formula & space group & method & result \\
\hline
C$_5$H$_3$N$_2$S$_2$ & P2$_1$ & r2SCAN+rVV10 & distance to the next valence band of its spin 0.00 eV \\
CrAg$_2$O$_5$ & C2/c & r²SCAN & distance to the next valence band of its spin 0.27 eV \\
Ba2DyNpO6 & C2/m & r²SCAN & distance to the next valence band of its spin 0.55 eV \\
CeLa$_2$Rb$_3$O$_6$ & C2/m & r2SCAN+U & distance to the next valence band of its spin 2.87 eV; distance to the valence top of the other spin 2.88 eV \\
VAlMg$_{30}$O$_{32}$ & P4/mmm & r2SCAN+U & distance to the next valence band of its spin 1.50 eV \\
Tl5PuTe4 & C2/m & r2SCAN+rVV10 & distance to the next valence band of its spin 0.00 eV \\
CrKP$_2$Se$_2$S$_5$ & C2 & r2SCAN+rVV10 & distance to the next valence band of its spin 0.07 eV \\
HgCoC$_2$O$_6$ & R$\bar{3}$ & r2SCAN+U & distance to the next valence band of its spin 0.05 eV \\